Simulation summary

- InBa₃S₄Cl (space group #140): B3LYP unit-cell volume (Z = 4) 1078 Å³
- In₂PAs (space group #31): DFT (r2SCAN) unit-cell volume 216.6 Å³, number of atoms in the cell 8
- yttrium disilicide (YSi₂) (space group #191): PET-OMAD-S (machine-learned potential) unit-cell volume (3 atoms) 55.80 Å³
- LiN (space group Immm): DFT (r2SCAN) unit-cell volume (16 atoms) 143.0 Å³, volume per atom 8.940 Å³
- In₃P₂Sb (space group #119): PET-OMat-S (machine-learned potential) unit-cell volume (Z = 2) 355.2 Å³
- rock-salt zinc monoxide: r2SCAN+D3(BJ)-ATM unit-cell volume (8 atoms) 77.18 Å³
- cobalt orthogermanate (Co₂GeO₄) (space group #227): hybrid DFT (HSE06) unit-cell volume 576.8 Å³, number of formula units Z 8
- Os₂Si (space group #194): DFT (r2SCAN) unit-cell volume (6 atoms) 81.06 Å³
- InGaNAs (space group P3m1): DFT (PBEsol) unit-cell volume 75.19 Å³, number of atoms in the cell 4
- AlPdFeHf (space group #216): DFT (r2SCAN) unit-cell volume (16 atoms) 243.7 Å³
- VNa₃P₂ (space group #72): DFT (PBE) unit-cell volume (Z = 4) 522.5 Å³
- Ti₃K₂O₇ (space group #11): r2SCAN+rVV10 unit-cell volume 316.6 Å³, number of atoms in the cell 24, volume per atom 13.19 Å³